First-principles data

compound & symmetry & theory & remark & result \\
\hline
SnHgCu2Te2Se2 & C2, no. 5 & HSE06 + spin-orbit coupling & - & intrinsic carrier concentration ni at room temperature 9.6e+15 per cm³; intrinsic carrier concentration ni at T = 600 K 5e+17 per cm³; intrinsic carrier concentration ni at T = 900 K 3.1e+18 per cm³ \\
olivine-type GaYCaO4 & - & DFT-r2SCAN & - & V/N 14.1 Å3/atom \\
BiPtTe & Pmn2_1, no. 31 & DFT-r2SCAN & without LO-TO splitting & highest Γ-point phonon frequency 159 cm^-1 \\
CrCoRb2Se4 & Fddd, no. 70 & r²SCAN+rVV10 & - & density-of-states mass of conduction electrons 4.6 m_0; electron effective density of states (Nc) at room temperature 2.5e+20 per cm³; energy separation to the next conduction band of the same spin 0.05 eV; hole effective mass mh* 3.0 m_0; mdh* 6.8 m_0; effective density of states in the valence band at room temperature 4.4e+20 per cm³ \\